crystal	space group	theory	remark	result
BSF	P21/m	r2SCAN+rVV10	-	elastic constant C<sub>46</sub> -0.2 GPa
magnesium orthostannate (Mg<sub>2</sub>SnO<sub>4</sub>)	Pbam, no. 55	r2SCAN meta-GGA	-	elastic constant C<sub>11</sub> 303 GPa; elastic constant C<sub>12</sub> 77.6 GPa; elastic constant C<sub>13</sub> 41.7 GPa; elastic constant C<sub>22</sub> 274 GPa; elastic constant C<sub>23</sub> 101 GPa; elastic constant C<sub>33</sub> 326 GPa
Ga<sub>7</sub>PdLa<sub>2</sub>	P4mm, no. 99	r2SCAN meta-GGA	-	elastic constant C<sub>11</sub> 115 GPa; elastic constant C<sub>12</sub> 63.2 GPa; elastic constant C<sub>13</sub> 62.8 GPa; elastic constant C<sub>33</sub> 132 GPa; elastic constant C<sub>44</sub> 44.4 GPa; elastic constant C<sub>66</sub> 41.3 GPa
Al<sub>4</sub>Au<sub>3</sub>PtCa<sub>2</sub>	P-4m2, no. 115	r2SCAN meta-GGA	-	elastic constant C<sub>11</sub> 127 GPa; elastic constant C<sub>12</sub> 52.8 GPa; elastic constant C<sub>13</sub> 89.1 GPa; elastic constant C<sub>33</sub> 126 GPa; elastic constant C<sub>44</sub> 32.0 GPa; elastic constant C<sub>66</sub> 20.9 GPa
Sc<sub>3</sub>ZnN<sub>2</sub>	P6<sub>3</sub>/mmc, no. 194	r2SCAN meta-GGA	-	elastic constant C<sub>11</sub> 264 GPa; elastic constant C<sub>12</sub> 84.9 GPa; elastic constant C<sub>13</sub> 53.8 GPa; elastic constant C<sub>33</sub> 219 GPa; elastic constant C<sub>44</sub> 36.7 GPa
Mg<sub>6</sub>Sc<sub>2</sub>Y	P6/mmm, no. 191	r2SCAN meta-GGA	-	elastic constant C<sub>11</sub> 102 GPa; elastic constant C<sub>12</sub> 20.8 GPa; elastic constant C<sub>13</sub> 19.5 GPa; elastic constant C<sub>33</sub> 78.5 GPa; elastic constant C<sub>44</sub> 18.7 GPa
ZnCuSc<sub>3</sub>	Cmcm, no. 63	r2SCAN meta-GGA	-	elastic constant C<sub>11</sub> 131 GPa; elastic constant C<sub>12</sub> 56.5 GPa; elastic constant C<sub>22</sub> 116 GPa; elastic constant C<sub>23</sub> 57.9 GPa; elastic constant C<sub>33</sub> 124 GPa
Fe5Co4	I4/mmm	r2SCAN meta-GGA	-	elastic constant C<sub>11</sub> 293 GPa; elastic constant C<sub>12</sub> 157 GPa; elastic constant C<sub>13</sub> 148 GPa; elastic constant C<sub>33</sub> 301 GPa; elastic constant C<sub>44</sub> 145 GPa; elastic constant C<sub>66</sub> 149 GPa
LaNiCuSn2	P4/nmm	r2SCAN meta-GGA	-	elastic constant C<sub>11</sub> 158 GPa; elastic constant C<sub>12</sub> 46.9 GPa; elastic constant C<sub>13</sub> 75.6 GPa; elastic constant C<sub>33</sub> 133 GPa; elastic constant C<sub>66</sub> 42.0 GPa
lead selenite (PbSeO<sub>3</sub>)	P2<sub>1</sub>/m, no. 11	r2SCAN meta-GGA	-	elastic constant C<sub>11</sub> 78.9 GPa; elastic constant C<sub>12</sub> 30.4 GPa; elastic constant C<sub>13</sub> 29.9 GPa; elastic constant C<sub>22</sub> 88.3 GPa; elastic constant C<sub>23</sub> 21.7 GPa; elastic constant C<sub>33</sub> 83.5 GPa
Mo<sub>2</sub>Ca<sub>5</sub>N<sub>7</sub>	P-1, no. 2	r2SCAN meta-GGA	-	elastic constant C<sub>44</sub> 41.5 GPa; elastic constant C<sub>55</sub> 32.2 GPa; elastic constant C<sub>66</sub> 43.8 GPa; elastic constant C<sub>14</sub> 9.2 GPa; elastic constant C<sub>15</sub> 9.9 GPa; elastic constant C<sub>16</sub> -9.7 GPa
Ca(H<sub>2</sub>PO<sub>4</sub>)<sub>2</sub>·H<sub>2</sub>O	P-1, no. 2	r2SCAN+rVV10	-	elastic constant C<sub>11</sub> 84.0 GPa; elastic constant C<sub>12</sub> 24.4 GPa; elastic constant C<sub>13</sub> 46.3 GPa; elastic constant C<sub>22</sub> 67.9 GPa; elastic constant C<sub>23</sub> 27.4 GPa; elastic constant C<sub>33</sub> 66.8 GPa
RhPdGa2	C2/m	r2SCAN meta-GGA	-	elastic constant C<sub>46</sub> -3.7 GPa
In<sub>2</sub>CaSb<sub>2</sub>	R-3m, no. 166	r2SCAN+rVV10	-	elastic constant C<sub>11</sub> 83.0 GPa; elastic constant C<sub>12</sub> 24.3 GPa; elastic constant C<sub>13</sub> 27.3 GPa; elastic constant C<sub>33</sub> 70.5 GPa; elastic constant C<sub>44</sub> 23.0 GPa; elastic constant C<sub>14</sub> 9.1 GPa
CrCa<sub>3</sub>N<sub>3</sub>	Cmcm, no. 63	r2SCAN meta-GGA	-	elastic constant C<sub>11</sub> 170 GPa; elastic constant C<sub>12</sub> 58.4 GPa; elastic constant C<sub>13</sub> 54.2 GPa; elastic constant C<sub>22</sub> 168 GPa; elastic constant C<sub>23</sub> 44.6 GPa; elastic constant C<sub>33</sub> 189 GPa
Y2ScInS6	R3	r2SCAN meta-GGA	-	elastic constant C<sub>11</sub> 120 GPa; elastic constant C<sub>12</sub> 69.4 GPa; elastic constant C<sub>13</sub> 55.4 GPa; elastic constant C<sub>33</sub> 103 GPa; elastic constant C<sub>44</sub> 27.5 GPa; elastic constant C<sub>14</sub> 0.6 GPa
CrMgN<sub>2</sub>	P6<sub>3</sub>/mmc, no. 194	r2SCAN meta-GGA	-	elastic constant C<sub>11</sub> 453 GPa; elastic constant C<sub>12</sub> 72.8 GPa; elastic constant C<sub>13</sub> 71.2 GPa; elastic constant C<sub>33</sub> 576 GPa; elastic constant C<sub>44</sub> 185 GPa
B<sub>3</sub>AsO<sub>6</sub>	C2, no. 5	r2SCAN meta-GGA	-	elastic constant C<sub>11</sub> 206 GPa; elastic constant C<sub>12</sub> 80.0 GPa; elastic constant C<sub>13</sub> 40.8 GPa; elastic constant C<sub>22</sub> 58.9 GPa; elastic constant C<sub>23</sub> 11.8 GPa; elastic constant C<sub>33</sub> 153 GPa
Ga<sub>3</sub>RhNb<sub>2</sub>	P6<sub>3</sub>/mmc, no. 194	r2SCAN meta-GGA	-	elastic constant C<sub>11</sub> 284 GPa; elastic constant C<sub>12</sub> 118 GPa; elastic constant C<sub>13</sub> 133 GPa; elastic constant C<sub>33</sub> 324 GPa; elastic constant C<sub>44</sub> 100 GPa
CuFeP2O7	P1	PBEsol+U	-	elastic constant C<sub>44</sub> 66.9 GPa; elastic constant C<sub>55</sub> 72.3 GPa; elastic constant C<sub>66</sub> 32.8 GPa; elastic constant C<sub>15</sub> -5.7 GPa; elastic constant C<sub>25</sub> 22.0 GPa; elastic constant C<sub>35</sub> 20.2 GPa
Al<sub>2</sub>CuTa<sub>3</sub>C	Fd-3m, no. 227	r2SCAN meta-GGA	-	elastic constant C<sub>11</sub> 373 GPa; elastic constant C<sub>12</sub> 124 GPa; elastic constant C<sub>44</sub> 155 GPa
lead hydroxychloride (Pb(OH)Cl)	Pnma, no. 62	r2SCAN meta-GGA	-	elastic constant C<sub>11</sub> 52.5 GPa; elastic constant C<sub>12</sub> 26.1 GPa; elastic constant C<sub>13</sub> 22.2 GPa; elastic constant C<sub>22</sub> 56.5 GPa; elastic constant C<sub>23</sub> 21.8 GPa; elastic constant C<sub>33</sub> 50.9 GPa
ordered Rb<sub>1.5</sub>Na<sub>0.5</sub>MoO<sub>4</sub>	P-3m1, no. 164	r2SCAN meta-GGA	-	elastic constant C<sub>11</sub> 51.8 GPa; elastic constant C<sub>12</sub> 19.3 GPa; elastic constant C<sub>13</sub> 10.3 GPa; elastic constant C<sub>33</sub> 83.1 GPa; elastic constant C<sub>44</sub> 11.8 GPa; elastic constant C<sub>14</sub> 0.9 GPa
Ni<sub>4</sub>ScB	P6/mmm, no. 191	r2SCAN meta-GGA	-	elastic constant C<sub>11</sub> 294 GPa; elastic constant C<sub>12</sub> 117 GPa; elastic constant C<sub>13</sub> 134 GPa; elastic constant C<sub>33</sub> 347 GPa; elastic constant C<sub>44</sub> 77.9 GPa
Y<sub>6</sub>SbTe<sub>3</sub>Se<sub>2</sub>	C2/m, no. 12	r2SCAN+rVV10	-	elastic constant C<sub>46</sub> 27.2 GPa
C<sub>12</sub>H<sub>40</sub>As<sub>2</sub>Mn<sub>3</sub>N<sub>8</sub>S<sub>8</sub>	P-1, no. 2	r2SCAN+rVV10	-	elastic constant C<sub>45</sub> 2.0 GPa; elastic constant C<sub>46</sub> -0.7 GPa; elastic constant C<sub>56</sub> 1.4 GPa
Ge8Te7Se	R3m	r2SCAN+rVV10	-	elastic constant C<sub>11</sub> 98.5 GPa; elastic constant C<sub>12</sub> 20.3 GPa; elastic constant C<sub>13</sub> 21.5 GPa; elastic constant C<sub>33</sub> 38.4 GPa; elastic constant C<sub>44</sub> 34.3 GPa; elastic constant C<sub>14</sub> -20.7 GPa
Al<sub>7</sub>Ag<sub>4</sub>Ba<sub>3</sub>	C2/m, no. 12	r2SCAN meta-GGA	-	elastic constant C<sub>46</sub> 7.1 GPa
Ni<sub>4</sub>HfAs<sub>2</sub>	P4<sub>2</sub>/mnm, no. 136	r2SCAN meta-GGA	-	elastic constant C<sub>11</sub> 250 GPa; elastic constant C<sub>12</sub> 151 GPa; elastic constant C<sub>13</sub> 159 GPa; elastic constant C<sub>33</sub> 288 GPa; elastic constant C<sub>44</sub> 74.1 GPa; elastic constant C<sub>66</sub> 73.5 GPa
LaBa<sub>3</sub>S<sub>4</sub>	P2/c, no. 13	r2SCAN+rVV10	-	elastic constant C<sub>44</sub> 43.4 GPa; elastic constant C<sub>55</sub> 43.5 GPa; elastic constant C<sub>66</sub> 31.1 GPa; elastic constant C<sub>15</sub> -15.9 GPa; elastic constant C<sub>25</sub> 16.2 GPa; elastic constant C<sub>35</sub> 0.2 GPa
CaFeP2O7	P-1	r2SCAN+U	-	elastic constant C<sub>45</sub> -12.2 GPa; elastic constant C<sub>46</sub> 5.9 GPa; elastic constant C<sub>56</sub> 0.1 GPa
AuBaSe<sub>3</sub>	P2<sub>1</sub>/m, no. 11	r2SCAN+rVV10	elastically unstable	elastic constant C<sub>44</sub> 9.9 GPa; elastic constant C<sub>55</sub> 6.8 GPa; elastic constant C<sub>66</sub> -2.3 GPa; elastic constant C<sub>15</sub> -1.1 GPa; elastic constant C<sub>25</sub> -6.7 GPa; elastic constant C<sub>35</sub> -11.6 GPa